First-principles data

crystal; space group; case; method; remark; result
AgAlSiTe4; I-4; -; r²SCAN+rVV10; -; "E above hull 0.0 meV per atom; cohesive energy (E_coh) 3.38 eV per atom; ρ 5.26 g/cm³; ΔEf with SOC -0.261 eV per atom"
AgUF6; #148; -; r²SCAN+U; -; μ_U 0.89 Bohr magnetons
Mn2WO5; #15; -; r²SCAN+U shifted to the HSE06 gap; -; "long-wavelength index of refraction 2.30; ε∞ 5.28; real part of the complex refractive index at 589 nm 2.46; optical birefringence (λ → ∞) 0.181; refractive-index anisotropy at 589 nm 0.219; optical absorption edge at 1 μm⁻¹ (direct transitions only) 2.80 eV"
Sn5S2I6; #12; -; r²SCAN+rVV10; -; ΔEf -0.53 eV per atom
MgNiSn; #62; -; r2SCAN; -; "nearest-neighbour bond length d(Ni–Sn) 2.53 angstrom; nearest-neighbour bond length d(Mg–Ni) 2.66 angstrom"
stannite-type silver zinc tin sulfide; -; hole transport; r²SCAN + spin-orbit coupling; The undoped crystal's own electrons and holes change the coefficient by 10 μV/K or more up to 10¹⁸ per cm³ at 600 K and up to 10¹⁹ at 900 K, and the second set's often at heavier doping and lower temperature too. Those values, of which some even have their sign reversed, hang on the gap, and on giving electrons and holes the same relaxation time. r2SCAN usually makes a gap too narrow. HSE06 gives these bands a gap of 1.34 eV; "peak relaxation-time-normalized power factor at room temperature 11 ×10¹⁰ W/(m K² s); peak relaxation-time-normalized power factor at 600 K 33 ×10¹⁰ W/(m K² s); peak relaxation-time-normalized power factor at 900 K 51 ×10¹⁰ W/(m K² s)"
La3Ir2; R-3; neutral Ir vacancy, Ir-rich; r2SCAN; -; energy of formation with atoms fixed at their unrelaxed positions 1.77 eV
C15H10ClFO2S; P-1; -; HSE06; -; calculated VBM–CBM gap 3.36 eV